First-principles data

Calculations on K2Pr4O2Cl9 (space group P21/m, monoclinic) with HSE06 (remark: 4f levels left out) yield a calculated electronic band gap of 1.03 eV.

Calculations on TbV4Fe8 (space group I4/mmm, tetragonal) with r2SCAN yield a total magnetic moment μ_tot excluding 4f electrons of 11.06 μB per formula unit, a μ₀M (excl. 4f moments) of 0.73 T and a degree of spin polarisation at the Fermi energy in per cent (4f moments omitted) of 48.

Calculations on K2Co3V2O8(OH)2 (space group C2/m, monoclinic) with HSE06 yield a calculated smallest direct band-gap energy Eg,dir of 3.94 eV.

With r2SCAN, we obtain for BaMg9Rh2 (space group I41/amd) an interband ε2 at 3 eV of 7.5 and an interband ε2 at 5 eV of 3.2.

With r²SCAN+U, we obtain for La2CoAlO6 (space group R-3) an electron effective mass mn* (density of states) of 2.8 mₑ, a conduction band effective density of states Nc at 300 K of 1.2e+20 cm^-3, an energy separation to the next conduction band of 0.74 eV, a mh of 4.1 mₑ, a m*_DOS,h of 12 mₑ and a NV (300 K) of 1e+21 cm^-3.

With HSE06, we obtain for NaLiGa2Si4O12 (space group C2, monoclinic) a calculated electronic band gap of 6.47 eV.

Calculations on C16H28CoN10O10 (space group P-1, triclinic) with HSE06 yield a calculated electronic band gap of 4.72 eV.

With r²SCAN+rVV10, we obtain for C13H11BrN2O (space group P-1) a number of electrons in occupied 2p states per N atom of 3.5, a centroid of the occupied N 2p PDOS (E_VBM = 0) of -3.83 eV, a number of electrons in occupied 4p states per Br atom of 5.0 and a centroid of the occupied Br 4p PDOS (E_VBM = 0) of -2.57 eV.

With r2SCAN, we obtain for AuAsOS (space group P21, monoclinic) a mean Bader atomic volume of gold of 29.3 Å3, a mean Bader atomic volume of arsenic of 19.2 Å3, a mean Bader atomic volume of oxygen of 16.5 Å3 and a mean Bader atomic volume of sulfur of 23.5 Å3.

With r²SCAN with HSE06 band edges, we obtain for S on Hg's site in HgZnS2 (space group Cm) (site 2a at 0 0 0) (remark: further charges may be stable) a no-phonon line energy for electron trapping by the defect in charge state +1 of 0.82 eV, a Franck-Condon shift dFC for capture of an electron by a center of charge +1 of 0.31 eV, a ⟨ħω⟩ (e⁻ capture, initial q = +1) of 29 meV, a classical barrier height Eb for radiationless electron capture at defect charge +1 of 0.21 eV, a luminescence band maximum for radiative capture of an electron by the defect with charge +1 of 0.51 eV and a FWHM at 300 K of the luminescence from electron capture by a centre of charge +1 of 0.31 eV.

With r2SCAN, we obtain for Li2RuO3 (space group C2/m, monoclinic) an elastic constant C46 of 5.5 GPa.

With r²SCAN+rVV10 with HSE06 band edges, we obtain for the point defect F_Te in HgBeTe2 (space group I-42d, tetragonal) a (-/+) charge transition level above the VBM of 0.68 eV, a (-/+) charge transition level below the CBM of 1.23 eV, a (3-/-) charge transition level above the VBM of 1.38 eV and a (3-/-) charge transition level below the CBM of 0.53 eV.